First-principles data

orthorhombic MgSe₂O₅ (Pbcn, #60) by r2SCAN meta-GGA => S_vib(50 K) 12.0 J/(mol K), S_vib(100 K) 42.4 J/(mol K), S_vib(200 K) 107.2 J/(mol K), S_vib(298 K) 161.6 J/(mol K), S_vib(600 K) 280.0 J/(mol K), S_vib(1000 K) 376.0 J/(mol K)
orthorhombic Ni₃Cs₂Se₄ (Fmmm, #69) by r2SCAN+rVV10 => S_vib(50 K) 55.8 J/(mol K), S_vib(100 K) 138.6 J/(mol K), S_vib(200 K) 262.8 J/(mol K), S_vib(298 K) 345.6 J/(mol K), S_vib(600 K) 497.7 J/(mol K), S_vib(1000 K) 612.0 J/(mol K)
monoclinic Cr₃RbS₅ (C2/m, #12) by r2SCAN meta-GGA => S_vib(50 K) 18.0 J/(mol K), S_vib(100 K) 64.8 J/(mol K), S_vib(200 K) 162.9 J/(mol K), S_vib(298 K) 238.5 J/(mol K), S_vib(600 K) 385.2 J/(mol K), S_vib(1000 K) 498.6 J/(mol K)
orthorhombic IrZr (Cmcm, #63) by r2SCAN meta-GGA => S_vib(50 K) 8.8 J/(mol K), S_vib(100 K) 27.4 J/(mol K), S_vib(200 K) 56.2 J/(mol K), S_vib(298 K) 74.8 J/(mol K), S_vib(600 K) 108.8 J/(mol K), S_vib(1000 K) 134.2 J/(mol K)
monoclinic Sr₂ZnO₆H₆ (P2₁/c, #14) by r2SCAN meta-GGA => S_vib(50 K) 22 J/(mol K), S_vib(100 K) 74 J/(mol K), S_vib(200 K) 177 J/(mol K), S_vib(298 K) 261 J/(mol K), S_vib(600 K) 447 J/(mol K), S_vib(1000 K) 603 J/(mol K)
InRhF6 (R-3) by r2SCAN meta-GGA => S_vib(50 K) 14.4 J/(mol K), S_vib(100 K) 52.0 J/(mol K), S_vib(200 K) 126.4 J/(mol K), S_vib(298 K) 186.4 J/(mol K), S_vib(600 K) 311.2 J/(mol K), S_vib(1000 K) 409.6 J/(mol K)
AlB2-type BaGa2 (P6/mmm) by r2SCAN meta-GGA => S_vib(50 K) 22.2 J/(mol K), S_vib(100 K) 57.0 J/(mol K), S_vib(200 K) 102.9 J/(mol K), S_vib(298 K) 131.4 J/(mol K), S_vib(600 K) 183.0 J/(mol K), S_vib(1000 K) 221.1 J/(mol K)
hexagonal Zr₅Sb₃As (P6₃/mcm, #193) by r2SCAN meta-GGA => S_vib(50 K) 30.6 J/(mol K), S_vib(100 K) 109.8 J/(mol K), S_vib(200 K) 235.8 J/(mol K), S_vib(298 K) 319.5 J/(mol K), S_vib(600 K) 472.5 J/(mol K), S_vib(1000 K) 586.8 J/(mol K)
orthorhombic Sn₂IrCa (Cmcm, #63) by r2SCAN meta-GGA => S_vib(50 K) 18.8 J/(mol K), S_vib(100 K) 58.0 J/(mol K), S_vib(200 K) 116.4 J/(mol K), S_vib(298 K) 154.0 J/(mol K), S_vib(600 K) 222.4 J/(mol K), S_vib(1000 K) 273.2 J/(mol K)
Ta2Mo2C3 (C2/m) by r2SCAN meta-GGA => S_vib(50 K) 9.1 J/(mol K), S_vib(100 K) 40.6 J/(mol K), S_vib(200 K) 99.4 J/(mol K), S_vib(298 K) 146.3 J/(mol K), S_vib(600 K) 249.9 J/(mol K), S_vib(1000 K) 333.9 J/(mol K)
PdCrSbO6 (P42nm) by r2SCAN+U => S_vib(50 K) 4.5 J/(mol K), S_vib(100 K) 26.1 J/(mol K), S_vib(200 K) 84.6 J/(mol K), S_vib(298 K) 141.3 J/(mol K), S_vib(600 K) 270.0 J/(mol K), S_vib(1000 K) 378.0 J/(mol K)
cubic RhNbGe (F4̄3m, #216) by r2SCAN meta-GGA => S_vib(50 K) 4.8 J/(mol K), S_vib(100 K) 23.1 J/(mol K), S_vib(200 K) 60.3 J/(mol K), S_vib(298 K) 87.0 J/(mol K), S_vib(600 K) 137.4 J/(mol K), S_vib(1000 K) 175.2 J/(mol K)